orthorhombic Zr4PtC2 (Cmcm); r2SCAN; E_form: -0.95 eV per atom
monoclinic Ag3BiTe4 (C2/m); MACE-MPA-0 (machine-learned potential); E_form: -0.10 eV per atom
tetragonal Ta8Si3Ge (P422); OFR2; E_form: -0.48 eV per atom
Mo3VS8 (Imm2); LDA (remark: doubtful: it includes the strain energy of another functional's geometry); E_form: -1.18 eV per atom